Computed values

crystal, symmetry, method, result
BIr3Sc, Pm-3m, r²SCAN, unit-cell volume 69.80 Å³; number of formula units Z 1
AgCd2CsP2, C2/m, r2SCAN+rVV10, unit-cell volume (24 atoms) 619.7 Å³